Calculated properties

- In3AlAs4 (P-43m): r²SCAN+rVV10 formation energy -0.41 eV per atom
- Mg2 S3 Zn1 (P63/mcm, no. 193): SCAN formation energy -1.37 eV per atom
- Ga2 In1 Rh1 (Cmcm, no. 63): r2SCAN (remark: metallic, and in good metals electrons carry most of the heat) bulk over shear modulus 2.35, longitudinal sound speed 4.42 km/s, transverse sound speed 2.30 km/s, mean sound speed 2.57 km/s, Debye temperature 296 K, minimum lattice thermal conductivity 0.75 W/(m K)
- Co3 Si2 Zr1 (P6/mmm, no. 191): r2SCAN mean Bader basin volume (Zr) 13.4 Å³, mean Bader basin volume (Co) 12.9 Å³, mean Bader basin volume (Si) 11.6 Å³
- F4 O2 Rb2 Te1, slab cut parallel to the (110) plane, t_film ≈ 10 Å, surface ∥ parent {10-10}_hex, K replacing the outermost Rb: r2SCAN ionization potential 6.41 eV
- Hf4 N4 V1 (I4/m, no. 87), (100) surface, slab thickness = 3.4 Å: PBEsol surface energy 2.23 J/m²
- P-3m1 MgI2(0001)/Pnma SnSe(100) heterojunction: r²SCAN+rVV10 with HSE06 band edges valence offset (film less substrate) -2.02 eV, conduction offset (film less substrate) 1.13 eV
- F3 O1 Sb1 (P-1, no. 2): r²SCAN + SOC valence spin splitting 0.00 meV, valence spin splitting coefficient α 0.00 eV Å, conduction spin splitting 0.00 meV, conduction spin splitting coefficient α 0.00 eV Å